{"formula": "Bi3SbNb4O16", "sg": "P1", "xc": "DFT-PBEsol", "remark": "doubtful: the cell isn't fully relaxed", "me* [m₀]": 1.03}
{"formula": "AlGaS2Te", "sg": "Pmm2", "xc": "TM", "remark": "doubtful", "me* [m₀]": 0.52}
{"formula": "C6S4I4", "sg": "P-1", "xc": "r2SCAN+rVV10", "me* [m₀]": 4.10}
{"formula": "HgCdSe2", "sg": "R3m", "xc": "HSE06 + SOC", "me* [m₀]": 0.05}
{"formula": "BiGaWO6", "sg": "P312", "xc": "MS2", "me* [m₀]": 0.68}
{"formula": "CsRb2LiO2", "sg": "Pnnm", "xc": "r2SCAN+rVV10", "me* [m₀]": 0.40}
{"formula": "C16H14CuIN2S3", "sg": "P-1", "xc": "r2SCAN+rVV10", "me* [m₀]": 4.80}
{"formula": "BaSrCaSeO6", "sg": "F-43m", "xc": "DFT (r2SCAN)", "me* [m₀]": 0.57}
{"formula": "BaNiF4", "sg": "Cmc21", "xc": "r2SCAN+U", "me* [m₀]": 13.00}
{"formula": "K2HgPaI6", "sg": "R3", "xc": "r2SCAN+rVV10", "me* [m₀]": 17.00}
{"formula": "HfP2S8", "sg": "C2/m", "xc": "r2SCAN+rVV10", "me* [m₀]": 0.92}
{"formula": "Cd2Zn6S5Se3", "sg": "P3m1", "xc": "DFT-PBEsol", "me* [m₀]": 0.12}
{"formula": "CsHg2TlTe4", "sg": "I222", "xc": "hybrid DFT (HSE06)", "me* [m₀]": 0.36}
{"formula": "Na3In3TcO8", "sg": "R-3m", "xc": "DFT (r2SCAN)", "me* [m₀]": 0.52}
{"formula": "Ga6Cr4Se15", "sg": "Cm", "xc": "DFT (r2SCAN)", "me* [m₀]": 7.30}
{"formula": "Tl6HgBr8", "sg": "R-3", "xc": "r2SCAN+rVV10", "me* [m₀]": 0.82}
{"formula": "CS14", "sg": "R-3m", "case": "+1.5% biaxial strain in the (0001) plane", "xc": "HSE06+D3", "me* [m₀]": 0.68}
{"formula": "K2YBiSe4", "sg": "P2/m", "xc": "mBEEF", "me* [m₀]": 0.38}
{"formula": "C4H6O2", "sg": "Fdd2", "case": "external pressure of 2 GPa", "xc": "DFT (r2SCAN)", "me* [m₀]": 1.59}
{"formula": "C8H8NO9Pr", "sg": "P-1", "xc": "r2SCAN+rVV10", "me* [m₀]": 4.10}
{"formula": "KAg2PO3S", "sg": "Cm", "xc": "GAM", "me* [m₀]": 0.35}
{"formula": "Rb3AgBr2", "sg": "I4/mmm", "xc": "DFT (r2SCAN)", "me* [m₀]": 0.47}
{"formula": "GaSbO4", "sg": "Pnc2", "xc": "mBEEF", "remark": "doubtful", "me* [m₀]": 0.23}
{"formula": "YAgPuS4", "sg": "Imma", "xc": "r2SCAN+rVV10", "me* [m₀]": 20.00}
{"formula": "PbZnTi2O6", "sg": "C2/c", "xc": "DFT (r2SCAN)", "me* [m₀]": 2.80}
{"formula": "alpha-MnS", "xc": "DFT (r2SCAN)", "me* [m₀]": 1.50}
{"formula": "InGa2TeSSe", "sg": "Cm", "xc": "rev-vdW-DF2", "me* [m₀]": 0.21}
{"formula": "NaLi2AsF6", "sg": "R3", "xc": "DFT (r2SCAN)", "me* [m₀]": 1.60}
{"formula": "CsTl(SO4)2", "sg": "R-3", "xc": "DFT (r2SCAN)", "me* [m₀]": 1.90}
{"formula": "B8 BaO", "xc": "DFT-PBEsol", "me* [m₀]": 0.53, "observed": "BaO (phase not stated): electron mass 0.59 m_e (600 K, Hall mobility)"}
{"formula": "GdYSe2F2", "sg": "P4mm", "xc": "DFT (r2SCAN)", "me* [m₀]": 0.45}
{"formula": "PbIn2SnO6", "sg": "R-3", "case": "external pressure of 3 GPa", "xc": "DFT (LDA)", "me* [m₀]": 0.28}